Simulation summary

With HSE06, we obtain for the F–O complex (F(O)–O(i)) in ordered Hf0.5Zr0.5O2 (space group Pc) (long-range-ordered alloy) (remark: the host may rearrange around F_O–O_i(+1)) a binding energy Eb (energy cost of separating the pair) for F(O) (q = +1) + O(i) (q = 0) -> (F(O)–O(i)) (q = +1) of 0.13 eV. With r2SCAN, we obtain for Ba2Mg17 (space group R-3m) a plasma energy ħω_p along a of 3.2 eV and a c-axis plasma frequency of 3.6 eV. Calculations on VGaF6 (space group R-3) with CHGNet 0.3.0 (machine-learned potential) yield a lowest zone-centre optic mode frequency (negative when imaginary) of 104.6 1/cm. Calculations on Pt8Rh4Li6Ge3Si3 (space group P4/mmm) with r2SCAN+rVV10 yield a magnetic moment of 0.00 μB per atom. With r2SCAN, we obtain for Al7Cu16Ho6 (space group Fm-3m) (remark: 4f moments left out) a magnetic moment of 0.00 μB per atom. With r2SCAN+U+rVV10 shifted to the HSE06 gap, we obtain for FeTl2CsCl5 (space group I4/mcm) an ordinary refractive index at 589 nm of 1.97 and a refractive index at 589 nm for light polarized along c of 1.94. Calculations on GaZn5Ca6 (space group Cmmm) with r2SCAN yield a CIELAB lightness L* of 78, an a* of -4, a b* value of -5 and a chroma C* of 6. Calculations on Cu2MgSiSe2Te2 (space group Fmm2) with HSE12+SOC yield a volume of 25.0 Å3/atom.